First-principles data

| Formula | Symmetry | Functional | Remark | Result |
|---|---|---|---|---|
| HfZr2GeS8 | P-4m2 | MACE-MPA-0 (machine-learned potential) | - | unit cell volume 247.3 Å³; number of atoms in the cell 12; volume per atom 20.61 Å³ |
| Ti3W2B4C3 | P-6m2 | DFT (r2SCAN) | - | unit cell volume (Z = 1) 112.7 Å³; volume per atom 9.390 Å³ |
| NbV4Fe5 | P4/mmm | DFT (r2SCAN) | doubtful | volume of the unit cell 130.7 Å³; number of atoms in the cell 10 |
| Ca2Cu2In | Immm | PET-OMat-S (machine-learned potential) | - | cell volume (10 atoms) 227.4 Å³ |
| TiRh | P-6m2 | PET-OMAD-S (machine-learned potential) | - | unit-cell volume 29.15 Å³; number of atoms in the cell 2; volume per atom 14.58 Å³ |
| Ca2AgGa6 | C2/m | DFT (r2SCAN) | - | volume of the unit cell (Z = 2) 358.2 Å³ |
| SnSi5 | P3m1 | DFT (LDA) | - | cell volume (Z = 1) 129.3 Å³ |
| LuOI | P4/nmm | rev-vdW-DF2 | - | unit cell volume 136.6 Å³; number of formula units Z 2; volume per atom 22.77 Å³ |
| NaB2AsO6 | Pna21 | DFT (r2SCAN) | - | unit-cell volume (40 atoms) 540.8 Å³ |
| HfNb | P21/m | AM05 | - | volume of the conventional unit cell (Z = 2) 77.62 Å³ |
| RbDySe4 | P4/nbm | DFT (r2SCAN) | - | cell volume 338.4 Å³; number of atoms in the cell 12 |
| BaSrTiRuO6 | P4mm | CHGNet 0.3.0 (machine-learned potential) | - | unit cell volume 128.6 Å³; number of atoms in the cell 10; volume per atom 12.86 Å³ |
| WCrP4 | Cm | MACE-MPA-0 (machine-learned potential) | - | unit cell volume (Z = 2) 167.7 Å³; volume per atom 13.97 Å³ |
| Zr4NiCu | I422 | DFT (r2SCAN) | - | volume of the conventional unit cell 223.7 Å³; number of atoms in the cell 12 |
| CrTiO4 | Cmmm | DFT (r2SCAN) | - | unit-cell volume 119.8 Å³; number of atoms in the cell 12 |
| ZnAl2SnO6 | P-3m1 | PBE+D3(BJ) | - | unit cell volume 113.2 Å³; number of atoms in the cell 10 |
| SrNi2Al9 | P6/mmm | hybrid DFT (HSE06) | - | unit cell volume (Z = 1) 210.0 Å³ |
| Ba8Co8O23 | P63/mmc | r2SCAN+U | - | unit cell volume (78 atoms) 1058 Å³ |
| BeZnSn2Sb4 | I-4 | DFT (r2SCAN) | - | unit-cell volume (Z = 2) 477.0 Å³ |
| cubic perovskite BaSiO3 | Pm-3m | GAM | - | unit cell volume 56.88 Å³; number of formula units Z 1 |
| ThCl2F2 | R-3m | r2SCAN+rVV10 | - | cell volume (hexagonal axes) 372.1 Å³; number of atoms in the cell 15 |
| Ag3InBi2O6 | C2/m | DFT (PBE) | - | cell volume V (Z = 2) 423.6 Å³ |
| Ca2LuS3 | P-3m1 | optB88-vdW | - | unit cell volume (6 atoms) 129.7 Å³; volume per atom 21.62 Å³ |
| Zn2Ti3O8 | P63mc | DFT (r2SCAN) | - | unit cell volume 283.1 Å³; number of formula units Z 2 |